Calculated properties

Sc5Mg2Pt2In (space group P4/mbm) was studied in r²SCAN, where its energy above hull (E_hull) equals 65 meV per atom, its cohesive energy (E_coh) equals 4.42 eV/atom, its density of states at the Fermi level equals 0.73 per eV per atom, its bare Sommerfeld coefficient equals 17.2 mJ/(mol K²), its ρ_calc equals 5.74 g/cm3 and its formation energy with SOC equals -0.682 eV/atom.

Within r2SCAN+U, Sr2FeF6 (space group P21/c, No. 14) is found to have a vibrational entropy S_vib at T = 50 K of 21.6 J/(mol K), a vibrational entropy S_vib at T = 100 K of 73.8 J/(mol K), a vibrational entropy S_vib at T = 200 K of 174.6 J/(mol K), a vibrational entropy S_vib at T = 298 K of 250.2 J/(mol K), a vibrational entropy S_vib at T = 600 K of 397.8 J/(mol K) and a vibrational entropy S_vib at T = 1000 K of 510.3 J/(mol K).

UCdBi2 (space group P4/mmm, No. 123) was studied in r2SCAN+rVV10, where its cohesive energy (E_coh) equals 3.30 eV/atom, its density of states at the Fermi level equals 0.79 per eV per atom, its bare Sommerfeld coefficient equals 7.44 mJ/(mol K²), its ρ_calc equals 11.76 g/cm3 and its formation energy with SOC equals -0.180 eV/atom.

Pd4Au3Sb2 (space group C2/m, No. 12) was studied in r²SCAN, where its energy above hull (E_hull) equals 81 meV per atom, its cohesive energy (E_coh) equals 3.75 eV/atom, its density of states at the Fermi level equals 0.29 per eV per atom, its bare Sommerfeld coefficient equals 6.21 mJ/(mol K²), its ρ_calc equals 13.36 g/cm3 and its formation energy with SOC equals -0.210 eV/atom.

YPt4Cu (space group F-43m, No. 216) was studied in r²SCAN, where its energy above hull (E_hull) equals 78 meV per atom, its cohesive energy (E_coh) equals 5.81 eV/atom, its density of states at the Fermi level equals 0.68 per eV per atom, its bare Sommerfeld coefficient equals 9.54 mJ/(mol K²), its ρ_calc equals 14.9 g/cm3 and its formation energy with SOC equals -0.669 eV/atom.

HfVAs (space group Pnma, No. 62) was studied in r²SCAN, where its energy above hull (E_hull) equals 0.0 meV per atom, its cohesive energy (E_coh) equals 5.52 eV/atom, its density of states at the Fermi level equals 0.37 per eV per atom, its bare Sommerfeld coefficient equals 2.61 mJ/(mol K²), its ρ_calc equals 10.43 g/cm3 and its formation energy with SOC equals -0.886 eV/atom.

Within r²SCAN, Bi2MgS4 (space group C2/m, No. 12) is found to have a Cv (T = 50 K) of 52.5 J/(mol K), a Cv (T = 100 K) of 105.7 J/(mol K), a Cv (T = 200 K) of 150.5 J/(mol K), a Cv (T = 298 K) of 162.4 J/(mol K), a Cv (T = 600 K) of 171.5 J/(mol K) and a Cv (T = 1000 K) of 173.6 J/(mol K).

Ti2Ta2NbC5 (space group R3m) was studied in r2SCAN+DMFT at 600 K with a fixed double counting, where its proportion of states on the magnetic ions at the poorer edge of the DMFT band gap, defined as 0 if the gap is absent or set by a broad band equals 0.00 % and its electronic heat capacity coefficient by DMFT equals 7.4 mJ/(mol K²).

Nb2C3 (space group Cmcm, No. 63) (on the lattice of Nb2B3) was studied in PBEsol+DMFT, where its electronic specific heat coefficient equals 5.285 mJ/(mol K²).

vanadium tetraphosphide (VP4) (space group C2/c, No. 15) was studied in r²SCAN, where its Cv (T = 50 K) equals 9.5 J/(mol K), its Cv (T = 100 K) equals 38.5 J/(mol K), its Cv (T = 200 K) equals 83.5 J/(mol K), its Cv (T = 298 K) equals 102.5 J/(mol K), its Cv (T = 600 K) equals 118.5 J/(mol K) and its Cv (T = 1000 K) equals 122.5 J/(mol K).

Within r²SCAN, La2Zn4In3Ga (space group P-4m2, No. 115) is found to have an energy above hull (E_hull) of 54 meV per atom, a cohesive energy (E_coh) of 2.86 eV/atom, a density of states at the Fermi level of 0.30 per eV per atom, a bare Sommerfeld coefficient of 7.1 mJ/(mol K²) and a ρ_calc of 7.16 g/cm3.

Experiment gives ZrNiSn (MgAgAs type, F-43m) a density of 7.81 g/cm³ (X-ray density, X-ray powder diffraction). zirconium nickel stannide (ZrNiSn) (space group P63mc, No. 186) was studied in r²SCAN, where its energy above hull (E_hull) equals 111 meV per atom, its cohesive energy (E_coh) equals 5.18 eV/atom, its density of states at the Fermi level equals 0.17 per eV per atom, its bare Sommerfeld coefficient equals 1.20 mJ/(mol K²), its ρ_calc equals 8.05 g/cm3 and its formation energy with SOC equals -0.643 eV/atom.

C4H5EuN2O7S (space group P21/c, No. 14) was studied in r2SCAN+rVV10, where its energy above hull (E_hull) equals 100 meV per atom, its cohesive energy (E_coh) equals 4.99 eV/atom, its density of states at the Fermi level equals 0.15 per eV per atom, its bare Sommerfeld coefficient equals 7.0 mJ/(mol K²) and its ρ_calc equals 2.99 g/cm3.

CuMg2(AsO4)2 (space group P-1, No. 2) was studied in r²SCAN, where its Cv (T = 50 K) equals 30 J/(mol K), its Cv (T = 100 K) equals 91 J/(mol K), its Cv (T = 200 K) equals 181 J/(mol K), its Cv (T = 298 K) equals 231 J/(mol K), its Cv (T = 600 K) equals 292 J/(mol K) and its Cv (T = 1000 K) equals 312 J/(mol K).

Within r2SCAN+rVV10, glassy Si0.72B0.11Al0.1La0.07O0.969N0.594 (remark: a learned potential made the glass) is found to have a phonon entropy at room temperature of 1.55 k_B per atom and a zero-point energy per atom of 105 meV per atom.

Within PBEsol+DMFT, RuPtGe2Si2 (space group R-3m, No. 166) is found to have an electronic specific heat coefficient of 6.348 mJ/(mol K²).

Cs2CrBr6 (space group Fm-3m, No. 225) was studied in r2SCAN+U+rVV10, where its energy above hull (E_hull) equals 64 meV per atom, its density of states at the Fermi level equals 1.05 per eV per atom, its bare Sommerfeld coefficient equals 22.23 mJ/(mol K²) and its ρ_calc equals 4.51 g/cm3.

Measurements on CaB2O4 (Pbcn) find a heat capacity of 103.9 J/(mol K) (298 K). calcium metaborate-I (CaB2O4) was studied in r2SCAN, quasi-harmonic to first order, at constant pressure, with the electrons' part, if any, where its r2SCAN-calculated heat capacity Cp at room temperature equals 104.3 J/(mol K).

6H-CaAlSi (space group P63/mmc, No. 194) was studied in r²SCAN, where its vibrational entropy S_vib at T = 50 K equals 6.6 J/(mol K), its vibrational entropy S_vib at T = 100 K equals 25.2 J/(mol K), its vibrational entropy S_vib at T = 200 K equals 59.7 J/(mol K), its vibrational entropy S_vib at T = 298 K equals 85.2 J/(mol K), its vibrational entropy S_vib at T = 600 K equals 134.4 J/(mol K) and its vibrational entropy S_vib at T = 1000 K equals 171.9 J/(mol K).

Rh9IrZn2 (space group P4/mmm, No. 123) was studied in r²SCAN, where its energy above hull (E_hull) equals 49 meV per atom, its cohesive energy (E_coh) equals 5.02 eV/atom, its density of states at the Fermi level equals 1.03 per eV per atom, its bare Sommerfeld coefficient equals 29.2 mJ/(mol K²), its ρ_calc equals 12.6 g/cm3 and its formation energy with SOC equals -0.106 eV/atom.

Within r²SCAN, Y6SnAs2S3 (space group C2/m, No. 12) is found to have an energy above hull (E_hull) of 44 meV per atom, a cohesive energy (E_coh) of 5.42 eV/atom, a density of states at the Fermi level of 0.31 per eV per atom, a bare Sommerfeld coefficient of 8.8 mJ/(mol K²), a ρ_calc of 5.20 g/cm3 and a formation energy with SOC of -1.875 eV/atom.

TbNi6Ge4 (space group R-3m) was studied in r2SCAN, quasi-harmonic to first order, at constant pressure, with the electrons' part, if any, where its r2SCAN-calculated heat capacity Cp at room temperature equals 278 J/(mol K).

Within r²SCAN, ordered ScTe0.5Se0.5 (space group P63/mmc, No. 194) is found to have an energy above hull (E_hull) of 0.0 meV per atom, a cohesive energy (E_coh) of 4.82 eV/atom, a density of states at the Fermi level of 0.37 per eV per atom, a bare Sommerfeld coefficient of 1.76 mJ/(mol K²), a ρ_calc of 5.45 g/cm3 and a formation energy with SOC of -1.606 eV/atom.

Within r²SCAN, BaAg2BS4 (space group I-42m) is found to have an energy above hull (E_hull) of 16 meV per atom, a cohesive energy (E_coh) of 4.08 eV/atom, a density of states at the Fermi level of 0.46 per eV per atom, a bare Sommerfeld coefficient of 8.72 mJ/(mol K²) and a ρ_calc of 4.96 g/cm3.